Computed values

According to DFT-HSE06, Nb3SnO6 (space group P6_3/mcm) has a calculated band gap in the presence of spin-orbit coupling of 0.00 eV.